Simulation summary

When Zr2Fe intermetallic (#140) (spin polarization neglected) is calculated with DFT-r2SCAN, the theoretical density is 7.10 g/cm³, the E_coh is 5.30 eV atom⁻¹ and the Fermi-level density of states is 0.791 per eV per atom.
We ran DFT-r2SCAN on YSc2Fe intermetallic (#123) and found that its NN Sc–Fe separation is 2.77 Å and its d_NN(Y–Y) is 3.28 Å.